Computed values

When TaNb3C4 (Pm-3m) is calculated with MACE-MPA-0 (machine-learned potential), the unit cell volume (8 atoms) is 90.91 Å³. When NaBiMn2O6 (R-3, #148) is calculated with r2SCAN, the unit cell volume (hexagonal axes, Z = 6) is 789.0 Å³. When Hf2Zn (I4/mmm, #139) is calculated with LDA, the cell volume is 110.5 Å³ and the number of atoms in the cell is 6. When HgBe3S3Te (R3m, #160) is calculated with r2SCAN, the volume of the unit cell (hexagonal axes) is 461.0 Å³ and the number of atoms in the cell is 24. We ran LDA on calcium iodide (Pnnm, #58) and found that its unit cell volume is 227.0 Å³ and its number of formula units Z is 2. We ran SevenNet-l3i5+D3(BJ) (machine-learned potential) on Cs2Rb2Li2BiSb (Pm, #6) (remark: doubtful: it relaxed to a cell whose proportions differ from the given one's by over 8%) and found that its unit cell volume (Z = 1) is 322.4 Å³. When C14 HfAl2 is calculated with r2SCAN+rVV10, the unit cell volume is 203.9 Å³ and the number of formula units Z is 4. We ran MACE-MPA-0 (machine-learned potential) on LaY2Ni2Au2 (P-1, #2) and found that its unit cell volume (14 atoms) is 314.2 Å³. We ran PBEsol on ordered In0.625Ga0.375N (C2/m, #12) and found that its cell volume V is 364.8 Å³ and its number of atoms in the cell is 32. When Ni2AgRu4 (Imm2) is calculated with PBEsol, the volume of the conventional unit cell (14 atoms) is 182.5 Å³. We ran r2SCAN on BaCdGe (P6_3/mmc, #194) and found that its volume of the unit cell is 183.6 Å³ and its number of formula units Z is 2. When Zr4Cu4Si3Ge (Pm, #6) is calculated with r2SCAN, the unit cell volume is 187.2 Å³ and the number of formula units Z is 1. When MgCo6Ga5 (Immm, #71) is calculated with r2SCAN, the conventional cell volume (Z = 2) is 286.3 Å³. We ran PET-MAD-S 1.6 (machine-learned potential) on PbSi4CGe4 (R3m, #160) and found that its conventional cell volume (hexagonal axes) is 628.9 Å³ and its number of atoms in the cell is 30. We ran r2SCAN+U on NaNiAsO4 (R-3, #148) and found that its volume of the unit cell (hexagonal axes) is 561.5 Å³ and its number of formula units Z is 6. When CsB3H8 (Cmcm) is calculated with r2SCAN, the cell volume is 559.7 Å³ and the number of atoms in the cell is 48. When MgInCrS4 (Imma, #74) is calculated with r2SCAN, the cell volume V is 578.5 Å³ and the number of formula units Z is 4. When VCr (Pm-3m, #221) is calculated with r2SCAN, the volume of the unit cell (2 atoms) is 24.24 Å³ and the volume per atom is 12.12 Å³. When Ba2Mg3Al (R-3m, #166) is calculated with r2SCAN+SOC, the unit cell volume (hexagonal axes, 18 atoms) is 568.7 Å³ and the volume per atom is 31.60 Å³. When pyrochlore lutetium hafnate is calculated with r2SCAN, the volume of the conventional unit cell is 1113 Å³ and the number of atoms in the cell is 88. We ran r2SCAN on CaLu3CO3 (R3m, #160) and found that its unit cell volume (hexagonal axes, Z = 3) is 329.0 Å³. When K7Na2LiTe (P-6m2) is calculated with r2SCAN, the unit cell volume is 654.3 Å³ and the number of atoms in the cell is 11. We ran r2SCAN on In2AlSb3 (I-4m2, #119) and found that its unit cell volume is 398.4 Å³ and its number of atoms in the cell is 12. When N2S3O (Cc, #9) is calculated with r2SCAN+D4, the unit-cell volume (24 atoms) is 467.0 Å³ and the volume per atom is 19.46 Å³.